{"compound": "MoBr3", "space_group": "P63/mcm", "method": "r2SCAN+U+rVV10", "F_vib(50 K) [meV per atom]": 24, "F_vib(100 K) [meV per atom]": 17, "F_vib(200 K) [meV per atom]": -9, "F_vib(298 K) [meV per atom]": -46, "F_vib(600 K) [meV per atom]": -204, "F_vib(1000 K) [meV per atom]": -472}
{"compound": "CdIn4As4S", "space_group": "R3m", "method": "r2SCAN+rVV10", "F_vib(50 K) [meV per atom]": 27, "F_vib(100 K) [meV per atom]": 21, "F_vib(298 K) [meV per atom]": -38, "F_vib(600 K) [meV per atom]": -187, "F_vib(1000 K) [meV per atom]": -446}
{"compound": "YFe3", "space_group": "P63/mmc", "method": "r²SCAN", "F_vib(50 K) [meV per atom]": 31, "F_vib(100 K) [meV per atom]": 28, "F_vib(200 K) [meV per atom]": 11, "F_vib(298 K) [meV per atom]": -17, "F_vib(600 K) [meV per atom]": -146, "F_vib(1000 K) [meV per atom]": -377}
{"compound": "Ba3Ga2Al3", "space_group": "P63/mmc", "method": "r²SCAN", "F_vib(50 K) [meV per atom]": 23, "F_vib(100 K) [meV per atom]": 17, "F_vib(200 K) [meV per atom]": -9, "F_vib(298 K) [meV per atom]": -46, "F_vib(600 K) [meV per atom]": -203, "F_vib(1000 K) [meV per atom]": -472}
{"compound": "ZrCoSi", "space_group": "Pnma", "method": "r²SCAN", "F_vib(50 K) [meV per atom]": 43, "F_vib(100 K) [meV per atom]": 42, "F_vib(200 K) [meV per atom]": 29, "F_vib(298 K) [meV per atom]": 7, "F_vib(600 K) [meV per atom]": -101, "F_vib(1000 K) [meV per atom]": -303}
{"compound": "14H-SiC", "method": "r²SCAN", "F_vib(50 K) [meV per atom]": 112, "F_vib(100 K) [meV per atom]": 112, "F_vib(200 K) [meV per atom]": 110, "F_vib(298 K) [meV per atom]": 104, "F_vib(600 K) [meV per atom]": 58, "F_vib(1000 K) [meV per atom]": -51}
{"compound": "FePd5", "space_group": "P-62m", "method": "r²SCAN", "F_vib(50 K) [meV per atom]": 26, "F_vib(100 K) [meV per atom]": 22, "F_vib(200 K) [meV per atom]": 2, "F_vib(298 K) [meV per atom]": -31, "F_vib(600 K) [meV per atom]": -173, "F_vib(1000 K) [meV per atom]": -421}
{"compound": "YIrSi", "space_group": "Pnma", "method": "r²SCAN", "F_vib(50 K) [meV per atom]": 35, "F_vib(100 K) [meV per atom]": 32, "F_vib(200 K) [meV per atom]": 14, "F_vib(298 K) [meV per atom]": -14, "F_vib(600 K) [meV per atom]": -141, "F_vib(1000 K) [meV per atom]": -369}
{"compound": "AuPS4", "space_group": "P-1", "method": "r2SCAN+rVV10", "F_vib(50 K) [meV per atom]": 47, "F_vib(100 K) [meV per atom]": 42, "F_vib(200 K) [meV per atom]": 24, "F_vib(298 K) [meV per atom]": -2, "F_vib(600 K) [meV per atom]": -124, "F_vib(1000 K) [meV per atom]": -343}
{"compound": "Cs2Li2ThTe4", "space_group": "C2/m", "method": "r2SCAN+rVV10", "F_vib(50 K) [meV per atom]": 22, "F_vib(100 K) [meV per atom]": 14, "F_vib(200 K) [meV per atom]": -16, "F_vib(298 K) [meV per atom]": -57, "F_vib(600 K) [meV per atom]": -225, "F_vib(1000 K) [meV per atom]": -509}
{"compound": "Co3O2F4", "space_group": "P21/c", "method": "r2SCAN+U", "F_vib(50 K) [meV per atom]": 58, "F_vib(100 K) [meV per atom]": 57, "F_vib(200 K) [meV per atom]": 48, "F_vib(298 K) [meV per atom]": 31, "F_vib(600 K) [meV per atom]": -60, "F_vib(1000 K) [meV per atom]": -237}
{"compound": "kutnahorite (CaMn(CO3)2)", "method": "r2SCAN+U", "F_vib(50 K) [meV per atom]": 101, "F_vib(100 K) [meV per atom]": 100, "F_vib(200 K) [meV per atom]": 91, "F_vib(298 K) [meV per atom]": 76, "F_vib(600 K) [meV per atom]": 0.0, "F_vib(1000 K) [meV per atom]": -150}
{"compound": "CaGeO3 wollastonite", "method": "r²SCAN", "F_vib(50 K) [meV per atom]": 69, "F_vib(100 K) [meV per atom]": 67, "F_vib(200 K) [meV per atom]": 58, "F_vib(298 K) [meV per atom]": 41, "F_vib(600 K) [meV per atom]": -47, "F_vib(1000 K) [meV per atom]": -217}
{"compound": "K3GdSi2O7", "space_group": "P63/mcm", "method": "r²SCAN", "F_vib(50 K) [meV per atom]": 69, "F_vib(100 K) [meV per atom]": 66, "F_vib(200 K) [meV per atom]": 53, "F_vib(298 K) [meV per atom]": 33, "F_vib(600 K) [meV per atom]": -65, "F_vib(1000 K) [meV per atom]": -249}
{"compound": "double perovskite Sr2AlTaO6", "method": "r²SCAN", "F_vib(50 K) [meV per atom]": 65, "F_vib(100 K) [meV per atom]": 63, "F_vib(200 K) [meV per atom]": 54, "F_vib(298 K) [meV per atom]": 36, "F_vib(600 K) [meV per atom]": -53, "F_vib(1000 K) [meV per atom]": -226}
{"compound": "PbIn2S4", "space_group": "Pnma", "method": "r²SCAN", "F_vib(50 K) [meV per atom]": 30, "F_vib(100 K) [meV per atom]": 25, "F_vib(200 K) [meV per atom]": 3, "F_vib(298 K) [meV per atom]": -30, "F_vib(600 K) [meV per atom]": -172, "F_vib(1000 K) [meV per atom]": -420}
{"compound": "Sn3As4", "space_group": "P-43m", "method": "r2SCAN+rVV10", "F_vib(50 K) [meV per atom]": 26, "F_vib(100 K) [meV per atom]": 20, "F_vib(200 K) [meV per atom]": -4, "F_vib(298 K) [meV per atom]": -38, "F_vib(600 K) [meV per atom]": -189, "F_vib(1000 K) [meV per atom]": -448}
{"compound": "Cs6Cr2O7", "space_group": "P21/c", "method": "r2SCAN+U", "F_vib(50 K) [meV per atom]": 41, "F_vib(100 K) [meV per atom]": 35, "F_vib(200 K) [meV per atom]": 12, "F_vib(298 K) [meV per atom]": -20, "F_vib(600 K) [meV per atom]": -160, "F_vib(1000 K) [meV per atom]": -403}
{"compound": "BaTm2O4", "space_group": "Pnma", "method": "r²SCAN", "F_vib(50 K) [meV per atom]": 50, "F_vib(100 K) [meV per atom]": 48, "F_vib(200 K) [meV per atom]": 35, "F_vib(298 K) [meV per atom]": 14, "F_vib(600 K) [meV per atom]": -91, "F_vib(1000 K) [meV per atom]": -288}
{"compound": "Mg14MnVO16", "space_group": "P4/mmm", "method": "r2SCAN+U", "F_vib(50 K) [meV per atom]": 72, "F_vib(100 K) [meV per atom]": 71, "F_vib(200 K) [meV per atom]": 67, "F_vib(298 K) [meV per atom]": 56, "F_vib(600 K) [meV per atom]": -14, "F_vib(1000 K) [meV per atom]": -162}
{"compound": "La2MgPdO6", "space_group": "R-3", "method": "r²SCAN", "F_vib(50 K) [meV per atom]": 61, "F_vib(100 K) [meV per atom]": 59, "F_vib(200 K) [meV per atom]": 48, "F_vib(298 K) [meV per atom]": 30, "F_vib(600 K) [meV per atom]": -64, "F_vib(1000 K) [meV per atom]": -244}
{"compound": "Sr4Zr4O11", "space_group": "Pm", "method": "r²SCAN", "F_vib(50 K) [meV per atom]": 53, "F_vib(100 K) [meV per atom]": 51, "F_vib(200 K) [meV per atom]": 38, "F_vib(298 K) [meV per atom]": 17, "F_vib(600 K) [meV per atom]": -86, "F_vib(1000 K) [meV per atom]": -279}
{"compound": "KSmP4O12", "space_group": "C2/c", "method": "r²SCAN", "F_vib(50 K) [meV per atom]": 94, "F_vib(100 K) [meV per atom]": 92, "F_vib(200 K) [meV per atom]": 83, "F_vib(298 K) [meV per atom]": 68, "F_vib(600 K) [meV per atom]": -9, "F_vib(1000 K) [meV per atom]": -162}
{"compound": "Na4Mg(SCN)6", "space_group": "P-31c", "method": "r²SCAN", "F_vib(50 K) [meV per atom]": 81, "F_vib(100 K) [meV per atom]": 77, "F_vib(200 K) [meV per atom]": 62, "F_vib(298 K) [meV per atom]": 38, "F_vib(600 K) [meV per atom]": -69, "F_vib(1000 K) [meV per atom]": -265}
{"compound": "Ra2ScO3F", "space_group": "I4mm", "method": "r²SCAN", "F_vib(50 K) [meV per atom]": 44, "F_vib(100 K) [meV per atom]": 40, "F_vib(200 K) [meV per atom]": 24, "F_vib(298 K) [meV per atom]": -2, "F_vib(600 K) [meV per atom]": -120, "F_vib(1000 K) [meV per atom]": -336}